Calculated properties

Q: What does r2SCAN+rVV10 give for rhombohedral In₂N₅Sc₃ (R3̄m, No. 166)?
A: The unit cell volume (hexagonal axes) is 353.8 Å³ and the number of formula units Z is 3.

Task: estimate the GGA-PBE result for monoclinic ordered PbS₀.₂₅Se₀.₃₇₅Te₀.₃₇₅ (Pm, No. 6).
Answer: unit cell volume (16 atoms) 615.8 Å³